First-principles data

CaCdSi (P6_3/mmc) was studied in optB86b-vdW, where its average volume per atom equals 23 A^3/atom.
CuCo3Pt2 (P2/m) was studied in PET-OMat-S (machine-learned potential), where its average volume per atom equals 13 A^3/atom.
Y3PtIn3Ge2 (P-62m) was studied in r2SCAN, where its average volume per atom equals 22 A^3/atom.
BaMgCu2 (R-3m) was studied in r2SCAN, where its average volume per atom equals 25 A^3/atom.
Within r2SCAN+U, RbBa2V2F11 (I4/mmm) is found to have an average volume per atom of 17 A^3/atom.
TaNbSiC3 (P3m1) was studied in HISS, where its average volume per atom equals 13 A^3/atom.
Within PET-OMat-S (machine-learned potential), MgLaPd2Al (I-4m2) is found to have an average volume per atom of 21 A^3/atom.
PdAu4Ag (F-43m) was studied in SevenNet-l3i5 (machine-learned potential), where its average volume per atom equals 19 A^3/atom.
InNb3N4 (Pm-3m) was studied in r2SCAN, where its average volume per atom equals 11 A^3/atom.
Cs2CdSe2 (Ibam) was studied in r2SCAN, where its average volume per atom equals 39 A^3/atom.
HgZnCoF6 (P-31c) was studied in r2SCAN+U, where its average volume per atom equals 13 A^3/atom.
CoAuSn4 (P4/mmm) was studied in SOGGA, where its average volume per atom equals 22 A^3/atom.
Within r2SCAN, SrLa2 (P-3m1) is found to have an average volume per atom of 44 A^3/atom.
Within r2SCAN, Fe3Co4Al (P4/mbm) is found to have an average volume per atom of 11 A^3/atom.
Y2ScIrGa3SnGe (Pm) was studied in N12, where its average volume per atom equals 19 A^3/atom.
ordered Ba3In0.5Ga0.5O5 (I-42m) was studied in SCAN+rVV10, where its average volume per atom equals 17 A^3/atom.
Within r2SCAN, Sc6AsS3 (P2_1/m) is found to have an average volume per atom of 20 A^3/atom.
Ca3V2O7 (I4/mmm) was studied in PET-OMAD-S (machine-learned potential), where its average volume per atom equals 11 A^3/atom.
Within r2SCAN, Hg3SeTe2 (Cm) (Imm2-ordered) is found to have an average volume per atom of 34 A^3/atom.
Within r2SCAN, ordered Ga0.25Al0.75Bi (P-4m2) is found to have an average volume per atom of 32 A^3/atom.
NaMg4Sb3 (R-3m) was studied in r2SCAN, where its average volume per atom equals 28 A^3/atom.
Within optB86b-vdW, MoRh2Cu (I4/mmm) is found to have an average volume per atom of 14 A^3/atom.
Sm4Ni10As7 (P-6) was studied in r2SCAN+rVV10, where its average volume per atom equals 15 A^3/atom.
ordered Al3Te3.5Se0.5 (Pm) (at a pressure of 1 GPa) was studied in r2SCAN+D3(BJ), where its average volume per atom equals 26 A^3/atom.